DFT results

## rhombohedral O12 V1 W6 (space group R-3)
r2SCANh results
calculated least direct gap: 0.92 eV
calculated band gap with spin-orbit coupling: 0.91 eV
density: 9.97 g/cm³